formula, space group, system, functional, result
Sc2Nb2C3, C2/m, -, r2SCAN, interband ε_2 at 3 eV 11; interband ε_2 at 5 eV 9.0
MoTi5N6, P4/mmm, -, GFN1-xTB (tight binding), lowest optical phonon frequency at Γ (imaginary shown as negative) -159.2 1/cm
monoclinic Na2RuO3, "C2/m, monoclinic", -, r²SCAN shifted to the HSE06 gap, index of refraction at 589 nm almost perpendicular to the ab-plane 2.12; refractive index n along [010] at λ = 589 nm 2.84; refractive index at 589 nm in a direction 7° from the a axis 4.52
Sc4AsTe3, Cmmm, (201) surface, r²SCAN+rVV10, surface formation energy 0.6 J m-2